First-principles data

PET-OMAD-S (machine-learned potential) run on FeSSe (Pmn2₁, orthorhombic) finished: Hill shear modulus = 111.3 GPa, E_VRH = 265.9 GPa, maximum phonon frequency at Γ (simulation cell) = 396.4 cm^-1, excess enthalpy over a mechanical mixture of Pnnm FeS₂ and Pnnm FeSe₂ = 21.19 meV atom⁻¹, Poisson's ratio (Hill) = 0.194, longitudinal acoustic velocity (polycrystalline average) = 6.767 km s⁻¹
PBEsol run on zinc-blende boron phosphide, biaxially strained by +1.5% in the (001) plane finished: Hill shear modulus = 157.9 GPa, E_VRH = 353.7 GPa, ΔE vs. the undeformed cell = 6.073 meV atom⁻¹, ⟨σ∥⟩ (tension positive) = 5.541 GPa, Poisson's ratio (Hill) = 0.120; vs experiment: unstrained BP (F-43m): shear modulus 136 GPa, Young's modulus 324 GPa, Poisson's ratio 0.19
PET-OMAD-S (machine-learned potential) run on CdZn3Se4 (Cm) finished: Hill shear modulus = 22.94 GPa, E_VRH = 60.87 GPa, Poisson's ratio (Hill) = 0.327, longitudinal acoustic velocity (polycrystalline average) = 4.041 km s⁻¹, isotropic aggregate VS = 2.051 km s⁻¹, Debye temperature from elastic constants = 238.1 K
PET-OMat-S (machine-learned potential) run on AgAlTi₂ (I4/mmm, tetragonal) finished: Hill shear modulus = 36.96 GPa, E_VRH = 99.42 GPa, elastic tensor component C11 = 140.8 GPa, elastic tensor component C12 = 78.13 GPa, elastic tensor component C13 = 95.83 GPa, elastic tensor component C33 = 144.4 GPa
PBEsol run on L12 trinickel silicide finished: Hill shear modulus = 117.9 GPa, E_VRH = 303.8 GPa, elastic tensor component C11 = 351.7 GPa, elastic tensor component C12 = 182.3 GPa, elastic tensor component C44 = 147.2 GPa, Poisson's ratio (Hill) = 0.288; vs experiment: Young's modulus 139.3 GPa
PBEsol run on wurtzite AlN (P63mc), at 15 GPa finished: Hill shear modulus = 118.9 GPa, E_VRH = 309.3 GPa, elastic tensor component C11 = 439.0 GPa, elastic tensor component C12 = 199.4 GPa, elastic tensor component C13 = 166.5 GPa; vs experiment: AlN (P63mc) at ambient pressure: shear modulus 128 GPa (isotropic average), Young's modulus 300 GPa (technical ceramic, density 3.0 g/cm3), C12 149 GPa, C13 99 GPa; AlN (wurtzite, P63mc) at ambient pressure: C11 410 GPa (300 K)
PBEsol run on CaMgO₂ (calcium magnesium oxide) (P4/mmm, tetragonal) finished: Hill shear modulus = 93.61 GPa, E_VRH = 226.8 GPa, maximum phonon frequency at Γ (simulation cell) = 501.9 cm^-1, excess enthalpy over a mechanical mixture of Fm3̄m CaO and Fm3̄m MgO = 156.3 meV atom⁻¹, Poisson's ratio (Hill) = 0.212, longitudinal acoustic velocity (polycrystalline average) = 8.674 km s⁻¹
SevenNet-l3i5 (machine-learned potential) run on ordered In₀.₅Ga₀.₂₅Al₀.₂₅Sb (P4̄m2, tetragonal) finished: Hill shear modulus = 14.78 GPa, E_VRH = 38.97 GPa, elastic tensor component C11 = 60.12 GPa, elastic tensor component C12 = 21.03 GPa, elastic tensor component C13 = 27.60 GPa, elastic tensor component C33 = 49.13 GPa
PBE run on NaCl-type lithium hydride finished: Hill shear modulus = 42.67 GPa, E_VRH = 91.93 GPa, elastic tensor component C11 = 83.04 GPa, elastic tensor component C12 = 12.83 GPa, elastic tensor component C44 = 48.62 GPa; vs experiment: shear modulus 36.5 GPa (polycrystal, 298 K, 7Li isotope, Voigt average of single-crystal constants, ultrasound), Young's modulus 79.3 GPa (polycrystal, 298 K, 7Li isotope, Voigt average of single-crystal constants, ultrasound), C11 65.31 GPa (single crystal, 298 K, natural Li isotopes, adiabatic), C12 14.76 GPa (single crystal, 298 K, natural Li isotopes, adiabatic), C44 45.01 GPa (single crystal, 298 K, natural Li isotopes, adiabatic)
PET-OMAD-S (machine-learned potential) run on ordered Ta₀.₇₅Nb₀.₂₅C (Pm3̄m, cubic) finished: Hill shear modulus = 148.9 GPa, E_VRH = 383.1 GPa, maximum phonon frequency at Γ (simulation cell) = 624.5 cm^-1, excess enthalpy over a mechanical mixture of Fm3̄m TaC and Fm3̄m NbC = -2.995 meV atom⁻¹, Poisson's ratio (Hill) = 0.286, longitudinal acoustic velocity (polycrystalline average) = 6.197 km s⁻¹
PBEsol run on ordered In₀.₅Ga₀.₅O (R3̄m, rhombohedral) finished: Hill shear modulus = 74.61 GPa, E_VRH = 191.0 GPa, elastic tensor component C11 = 256.0 GPa, elastic tensor component C12 = 92.18 GPa, elastic tensor component C13 = 57.67 GPa, elastic tensor component C33 = 386.4 GPa
PET-OMAD-S (machine-learned potential) run on cubic strontium fluoride (Fm3̄m, cubic) finished: Hill shear modulus = 35.48 GPa, E_VRH = 91.76 GPa, elastic tensor component C11 = 127.7 GPa, elastic tensor component C12 = 47.18 GPa, elastic tensor component C44 = 32.60 GPa, Poisson's ratio (Hill) = 0.293; vs experiment: shear modulus 34.6 GPa (300 K, Hill average of single-crystal elastic constants), Young's modulus 89.8 GPa (260 K, Hill average of single-crystal elastic constants), C11 123.5 GPa (fluorite, single crystal, 300 K, ultrasonic), C12 43.05 GPa (fluorite, single crystal, 300 K, ultrasonic), C44 31.28 GPa (fluorite, single crystal, 300 K, ultrasonic), Poisson's ratio 0.29 (cubic, polycrystal, 293 K)
PBEsol run on wurtzite zinc(II) oxide, uniaxially strained by +2.25% along [0001] finished: Hill shear modulus = 40.85 GPa, E_VRH = 111.8 GPa, elastic tensor component C11 = 195.1 GPa, elastic tensor component C12 = 117.0 GPa, elastic tensor component C13 = 104.5 GPa; vs experiment: unstrained ZnO (P63mc): C11 210 GPa (single crystal), C13 105.1 GPa (single crystal); unstrained ZnO (hexagonal, P63mc): Young's modulus 122 GPa (293 K, polycrystal average from single-crystal data); unstrained ZnO (zincite, P63mc): shear modulus 44.2 GPa (polycrystal, 298 K, 99% dense, ultrasonic interferometry), C12 120 GPa (single crystal, 298 K)
PBEsol run on cubic NiP2 (Pa-3) finished: Hill shear modulus = 103.1 GPa, E_VRH = 256.1 GPa, elastic tensor component C11 = 374.4 GPa, elastic tensor component C12 = 60.67 GPa, elastic tensor component C44 = 77.41 GPa, Poisson's ratio (Hill) = 0.242
MACE-MPA-0+D3(BJ) (machine-learned potential) run on ordered Ta₀.₅Nb₀.₅Cl₄ (C2, monoclinic) finished: Hill shear modulus = 8.23 GPa, E_VRH = 20.67 GPa, maximum phonon frequency at Γ (simulation cell) = 376.5 cm^-1, excess enthalpy over a mechanical mixture of C2/m NbCl₄ and C2/m TaCl₄ = -2.347 meV atom⁻¹
PET-OMAD-S (machine-learned potential) run on CaRu2P2 (I4/mmm) finished: Hill shear modulus = 80.64 GPa, E_VRH = 195.5 GPa, elastic tensor component C11 = 285.3 GPa, elastic tensor component C12 = 101.1 GPa, elastic tensor component C13 = 62.82 GPa, elastic tensor component C33 = 114.4 GPa
PET-OMAD-S (machine-learned potential) run on Sc3AlN4 (Imm2) finished: Hill shear modulus = 76.43 GPa, E_VRH = 199.2 GPa, maximum phonon frequency at Γ (simulation cell) = 690.2 cm^-1, Poisson's ratio (Hill) = 0.303, longitudinal acoustic velocity (polycrystalline average) = 8.595 km s⁻¹, isotropic aggregate VS = 4.569 km s⁻¹
SevenNet-0 (machine-learned potential) run on V6SnGe (Pm-3) finished: Hill shear modulus = 48.42 GPa, E_VRH = 132.2 GPa, elastic tensor component C11 = 220.3 GPa, elastic tensor component C12 = 134.2 GPa, elastic tensor component C44 = 52.35 GPa
PBEsol run on ordered MgS₀.₅Te₀.₅ (R3m, rhombohedral) finished: Hill shear modulus = 14.39 GPa, E_VRH = 38.93 GPa, elastic tensor component C11 = 68.26 GPa, elastic tensor component C12 = 32.99 GPa, elastic tensor component C13 = 29.65 GPa
PET-OMAD-S (machine-learned potential) run on BaGeF₆ (barium hexafluorogermanate) (R3̄m, rhombohedral) finished: Hill shear modulus = 24.96 GPa, E_VRH = 64.92 GPa, elastic tensor component C11 = 90.98 GPa, elastic tensor component C12 = 38.28 GPa, elastic tensor component C13 = 27.92 GPa, elastic tensor component C33 = 119.0 GPa
PET-OMAD-S (machine-learned potential) run on CN₂NbZr₂ (I4mm, tetragonal) finished: Hill shear modulus = 145.9 GPa, E_VRH = 365.8 GPa, elastic tensor component C11 = 429.1 GPa, elastic tensor component C12 = 212.7 GPa, elastic tensor component C13 = 106.7 GPa, elastic tensor component C33 = 515.1 GPa
PBEsol run on Ag₂AuGa (P6̄m2, hexagonal) finished: Hill shear modulus = 32.71 GPa, E_VRH = 90.03 GPa, elastic tensor component C11 = 165.8 GPa, elastic tensor component C12 = 104.1 GPa, elastic tensor component C13 = 92.89 GPa, elastic tensor component C33 = 180.5 GPa
PBEsol run on rhombohedral aluminium carbide finished: Hill shear modulus = 114.2 GPa, E_VRH = 278.6 GPa, elastic tensor component C11 = 330.4 GPa, elastic tensor component C12 = 120.3 GPa, elastic tensor component C13 = 54.67 GPa
PBEsol run on zinc-blende AlAs (F-43m), +2.25% uniaxial strain along [111] finished: Hill shear modulus = 39.38 GPa, E_VRH = 99.05 GPa, ΔE vs. the undeformed cell = 4.419 meV atom⁻¹, σ (uniaxial, tension positive) = 2.774 GPa, Poisson's ratio (Hill) = 0.258; vs experiment: unstrained AlAs (F-43m): shear modulus 44 GPa, Young's modulus 116 GPa; unstrained AlAs (zincblende, F-43m): Poisson's ratio 0.3